First-principles data

| formula | symmetry | method | unit cell volume (hexagonal axes) [Å³] | number of formula units Z |
|---|---|---|---|---|
| Cd5S3Se2 | R3m | PET-MAD-S 1.6 (machine-learned potential) | 800.7 | 3 |